Calculated properties

[r²SCAN] Rb₂Cu₂TiS₄ (P4₂/mcm, #132): E_f = -1.24 eV per atom
[r2SCAN+rVV10] LaY3Bi4 (Cmmm): E_f = -1.17 eV per atom
[r²SCAN] Na₃CrN₃ (Cmc2₁, #36): E_f = -0.46 eV per atom
[r²SCAN] BaCoSn₃ (I4mm, #107): E_f = -0.33 eV per atom
[r2SCAN+rVV10] Ca₂Hg₂N (R3̄m, #166): E_f = -0.74 eV per atom
[r2SCAN+U] CaFeO₂Cl (C2/m, #12): E_f = -2.37 eV per atom
[r²SCAN] Ni2CuZn6 (P-3m1): E_f = -0.14 eV per atom
[HSEsol] full-Heusler Ru₂TiSi: E_f = -1.21 eV per atom
[rSCAN] MnN2O2 (P-3m1) (remark: doubtful: it includes the strain energy of another functional's geometry): E_f = -1.12 eV per atom
[revPBE] LaAl (Cmcm, #63): E_f = -0.41 eV per atom
[r2SCAN+rVV10] MgGe2Bi2 (Pm): E_f = -0.04 eV per atom
[r²SCAN] Mo₃Ni (Pm3̄n, #223), no spin: E_f = 0.07 eV per atom